Task: estimate the r2SCAN result for Ba2IrO5 (Pnma).
Answer: unit cell volume 482.6 Å³ and number of atoms in the cell 32

Task: estimate the MEAM (force field) result for fct iron platinum.
Answer: cell volume V (Z = 1) 26.67 Å³